First-principles data

Task: estimate the GGA-PBEsol result for InZrAg in No. 194.
Answer: cell volume 118.7 Å³, number of atoms in the cell 6 and volume per atom 19.79 Å³

Q: What does r2SCAN+D3 give for Rh2O3 in R-3c?
A: The unit cell volume (hexagonal axes) is 315.0 Å³ and the number of atoms in the cell is 30.

Q: What does rigid-ion Morse (force field) give for monoclinic ZrO2 in P21/c?
A: The unit cell volume (12 atoms) is 141.6 Å³ and the volume per atom is 11.80 Å³.

Q: What does PET-OMat-S (machine-learned potential) give for Cd4TaNbO9 in No. 158?
A: The unit cell volume is 407.9 Å³ and the number of formula units Z is 2.

Task: estimate the r²SCAN result for KW5ReAsTe7 in P1.
Answer: unit cell volume (15 atoms) 388.5 Å³

Task: estimate the r²SCAN result for Zn3PtO5 in No. 31.
Answer: unit cell volume 815.8 Å³ and number of formula units Z 8

Q: What does GGA-PBEsol give for BaNbB4 in No. 65?
A: The volume of the conventional unit cell is 139.2 Å³ and the number of formula units Z is 2.

Task: estimate the r²SCAN result for Fe2GeS4 in Pmn21.
Answer: unit cell volume 296.5 Å³, number of formula units Z 2 and volume per atom 21.18 Å³

Task: estimate the r²SCAN result for Sr2Au6Al in No. 225.
Answer: volume of the conventional unit cell 800.6 Å³ and number of formula units Z 4

Task: estimate the LDA result for Sr2CaSe3 in No. 164.
Answer: volume of the conventional unit cell 164.0 Å³, number of atoms in the cell 6 and volume per atom 27.34 Å³

Task: estimate the r²SCAN result for scheelite-type ThGeO4.
Answer: volume of the unit cell 306.5 Å³ and number of atoms in the cell 24

Task: estimate the GFN1-xTB (tight binding) result for AlB3N4 in R3m.
Answer: unit cell volume (hexagonal axes, Z = 3) 173.4 Å³

Q: What does HSEsol give for LiBa24Sb6I29 in No. 8?
A: The unit-cell volume (Z = 2) is 5867 Å³.

Q: What does r²SCAN give for Rh2Pd2Be3Al in No. 123?
A: The cell volume is 92.16 Å³ and the number of atoms in the cell is 8.

Task: estimate the r²SCAN result for Hg2Zn2S3Se in P3m1.
Answer: unit cell volume 187.4 Å³, number of formula units Z 1 and volume per atom 23.43 Å³

Q: What does r²SCAN give for monoclinic ZrMo2O8 in No. 15?
A: The cell volume (44 atoms) is 575.1 Å³.

Q: What does HSE give for CaLa2Zn3 in No. 123?
A: The cell volume V (6 atoms) is 160.1 Å³.

Task: estimate the EAM (force field) result for PtAu in No. 123.
Answer: unit cell volume 34.10 Å³, number of atoms in the cell 2 and volume per atom 17.05 Å³

Task: estimate the GGA-PBEsol result for FeBi2HfO6 in P21/c.
Answer: unit cell volume 257.3 Å³ and number of formula units Z 2

Q: What does HSE give for CaCuP in No. 38?
A: The cell volume V (6 atoms) is 113.0 Å³ and the volume per atom is 18.84 Å³.

Q: What does revPBE+D3(BJ) give for In4SeS3 in P3m1?
A: The unit-cell volume (8 atoms) is 211.1 Å³.

Q: What does PET-OMAD-S (machine-learned potential) give for Pb2Ge3 in No. 74?
A: The conventional cell volume (Z = 4) is 595.2 Å³ and the volume per atom is 29.76 Å³.

Q: What does CAM-B3LYP give for NaGaTe2 in I4/mcm?
A: The conventional cell volume (16 atoms) is 482.2 Å³ and the volume per atom is 30.14 Å³.

Task: estimate the N12 result for V3W5 in Im-3m.
Answer: unit cell volume (Z = 2) 234.8 Å³ and volume per atom 14.68 Å³

Q: What does r2SCAN+D4 give for C8N4S8 in No. 2?
A: The cell volume V (20 atoms) is 400.6 Å³.

Q: What does GGA-PBEsol give for TlO in I4/mmm?
A: The unit-cell volume (8 atoms) is 161.4 Å³ and the volume per atom is 20.18 Å³.

Q: What does r²SCAN give for FeCoNi6 in P4/mmm?
A: The volume of the unit cell is 86.08 Å³ and the number of formula units Z is 1.

Task: estimate the r²SCAN result for Al5Ge in No. 65.
Answer: unit cell volume 194.5 Å³ and number of atoms in the cell 12

Q: What does LDA give for C12H12S4 in P21/c?
A: The unit-cell volume (112 atoms) is 1024 Å³.

Q: What does r²SCAN give for PbMoO4 in No. 141?
A: The volume of the conventional unit cell (24 atoms) is 411.1 Å³.

Q: What does LDA give for Ag2AuIn in No. 156?
A: The volume of the unit cell is 70.90 Å³ and the number of formula units Z is 1.

Task: estimate the r²SCAN result for SrSiN2 in No. 33.
Answer: unit cell volume 217.1 Å³ and number of formula units Z 4